DFT results

formula	symmetry	functional	remark	magnetic moment [μB/formula unit]
RbNbWO6	P2, No. 3	r2SCAN meta-GGA	-	0.00
Mn9Ag2IrN3	P-3m1	DFT (PBE)	another spin order may be lower	29.63
Sr6Ca2Co3Fe5O24	P2, No. 3	r2SCAN+U	-	29.00
Cu4Fe3Ni	P-4m2, No. 115	DFT (PBEsol)	another spin order may be lower	8.38